Crystal & Space group & Functional & Atomic volume [Å³ per atom] \\
\hline
SrCdSi & P6$_{3}$/mmc, no. 194 & r2SCAN meta-GGA & 26.5 \\